BaCuScTeSe2 in Cmcm | r2SCAN+rVV10 | unit cell volume: 625.7 Å³ | number of atoms in the cell: 24
Te2Se in R3m | r2SCAN+D3(BJ) | conventional cell volume (hexagonal axes): 277.4 Å³ | number of atoms in the cell: 9
TiTa2B6 in P6/mmm | r2SCAN | cell volume V (9 atoms): 80.19 Å³
A15 V3Si in Pm-3n | r2SCAN | unit cell volume (8 atoms): 102.3 Å³
BGaAl2N4 in I-4 | PET-OMat-S (machine-learned potential) | unit cell volume (Z = 2): 153.3 Å³
AlB3N4 in Imm2 | GFN1-xTB (tight binding) (remark: doubtful: it relaxed to a cell whose proportions differ from the given one's by over 8%) | volume of the conventional unit cell (16 atoms): 184.8 Å³
MgHg5SeTe5 in P3m1 | r2SCAN | volume of the unit cell (12 atoms): 408.6 Å³
ordered Mo0.5W0.5N in P-6m2 | PBEsol | unit cell volume: 39.99 Å³ | number of atoms in the cell: 4
CsKOsO4 in I-4 | SOGGA11-X | unit cell volume: 367.5 Å³ | number of formula units Z: 2 | volume per atom: 26.25 Å³
CoCu2 in P-3m1 | PET-OMat-S (machine-learned potential) | cell volume V (3 atoms): 34.39 Å³
TaTiMoPd in P4mm | r2SCAN | volume of the conventional unit cell: 64.80 Å³ | number of atoms in the cell: 4
In4GaAs4Sb in I-4m2 | r2SCAN | unit cell volume: 571.3 Å³ | number of atoms in the cell: 20
FrLaS2 in P63/mmc | PBEsol | cell volume V: 257.5 Å³ | number of formula units Z: 2
ordered Zr0.5Ti0.5O2 in I-4m2 | PBEsol+U | volume of the unit cell (12 atoms): 155.3 Å³ | volume per atom: 12.95 Å³
Pd4Pt3Ag2 in C2/m | r2SCAN | unit-cell volume: 279.0 Å³ | number of atoms in the cell: 18
HgWCl4 in P-1 | r2SCAN+U+rVV10 | unit cell volume: 291.7 Å³ | number of formula units Z: 2 | volume per atom: 24.31 Å³
SrAsO3 in C2/m | SevenNet-l3i5 (machine-learned potential) | unit cell volume (20 atoms): 252.4 Å³
calcium fluoride (CaF2) in Pnma | PBEsol+D3 | volume of the unit cell: 142.8 Å³ | number of atoms in the cell: 12
YLuFe2In4 in Amm2 | MACE-MPA-0 (machine-learned potential) | cell volume: 344.9 Å³ | number of atoms in the cell: 16
sodium stannite (Na2SnO2) in P212121 | r2SCAN+rVV10 | unit cell volume (Z = 4): 319.6 Å³ | volume per atom: 15.98 Å³
GaSc3N4 in Pmm2 | SevenNet-l3i5 (machine-learned potential) | unit cell volume: 104.1 Å³ | number of formula units Z: 1
MgMoF6 in C2/m | r2SCAN+U+rVV10 | unit-cell volume: 199.4 Å³ | number of atoms in the cell: 16 | volume per atom: 12.46 Å³
Y2CoGa3 in Cm | HSE06 | unit cell volume: 228.5 Å³ | number of formula units Z: 2
PbFCl-type yttrium oxychloride | SevenNet-l3i5 (machine-learned potential) | unit-cell volume (Z = 2): 103.8 Å³